First-principles data

## CsLiSbCl6 (#149)
r2SCAN+rVV10 shifted to the HSE06 gap results
static refractive index n(0): 1.82
high-frequency relative permittivity: 3.30
index of refraction at 589 nm: 1.87
long-wavelength birefringence: 0.020
optical birefringence at 589 nm: 0.061
absorption threshold for vertical transitions at α = 1 μm⁻¹: 1.01 eV